Calculated properties

HgSe (space group No. 164) / r²SCAN+D4 / unit cell volume (Z = 6): 338.3 Å³
fcc Ca / r²SCAN+D3 / unit cell volume: 168.7 Å³ / number of atoms in the cell: 4 / volume per atom: 42.18 Å³
Rb2Hg2SnI4 (space group No. 139) / HSE06 / unit cell volume (Z = 2): 756.0 Å³
YLaNi4Ga2 (space group No. 187) / AM05 / unit cell volume (Z = 1): 133.9 Å³